Simulation summary

Compound; Symmetry; System; Method; Result
tetragonal Na3MoO4Cl; P4/nmm; calculated at 300 K; DFT (r2SCAN); "κL along a 1.3 W/(m K); κL along b 1.3 W/(m K); lattice thermal conductivity along the c axis 1.1 W/(m K)"
orthorhombic TiNb14Ir; Cmmm; -; DFT (r2SCAN); "closest Nb–Ir contact distance 2.79 Å; shortest Nb–Nb distance 2.80 Å; closest Ti–Nb contact distance 2.81 Å"